Computed values

## HfO₈Ti₂V (space group Imm2)
PBEsol results
volume of the conventional unit cell (24 atoms): 256.7 Å³
volume per atom: 10.69 Å³

## N₂OSr₄ (space group Pnma)
r2SCAN results
cell volume V (28 atoms): 556.1 Å³

## rocksalt NZr
LAK results
cell volume V: 98.94 Å³
number of atoms in the cell: 8

## Ba₂Se₄Ti (space group Pnma)
r2SCAN+rVV10 results
cell volume: 854.8 Å³
number of atoms in the cell: 28

## AuF₆Mn (space group C2/c)
r2SCAN+U results
volume of the conventional unit cell (32 atoms): 431.7 Å³

## PtRh₂Sc₃ (space group P4/mmm)
PBEsol results
remark: doubtful: the k-mesh, or the interpolation on it, may be too coarse
volume of the unit cell (Z = 1): 99.41 Å³

## InZrS2 (space group P63/mmc)
r2SCAN results
unit cell volume (8 atoms): 189.7 Å³

## Cd4SSe2Te (space group R3m)
BEEF-vdW results
unit-cell volume (hexagonal axes): 747.1 Å³
number of formula units Z: 3